DFT (r2SCAN) gives Ca2O7Ru2 in P21 a volume of the conventional unit cell of 524.9 Å³ and a number of formula units Z of 4. LAK predicts that C2LaNi in Amm2 has a conventional cell volume (8 atoms) of 115.7 Å³. DFT (r2SCAN) predicts that Sr2Ir2GaSi in P4mm has a unit cell volume of 139.1 Å³, a number of atoms in the cell of 6 and a volume per atom of 23.18 Å³. DFT (PBE) gives CCrNV in R3m a unit cell volume (hexagonal axes, Z = 3) of 106.3 Å³ and a volume per atom of 8.857 Å³. r2SCAN+rVV10 predicts that MgB2O4 in Pbcn has a volume of the conventional unit cell of 266.8 Å³, a number of atoms in the cell of 28 and a volume per atom of 9.530 Å³. r2SCAN+rVV10 predicts that AlAs2B3N2 in P3m1 has a cell volume of 100.9 Å³ and a number of atoms in the cell of 8. DFT (r2SCAN) gives AlFe2MgN4 in I-4 a cell volume V of 177.6 Å³ and a number of atoms in the cell of 16. DFT (r2SCAN) predicts that Al3Hf2Ti2 in P6/mmm has a volume of the unit cell (Z = 1) of 123.0 Å³.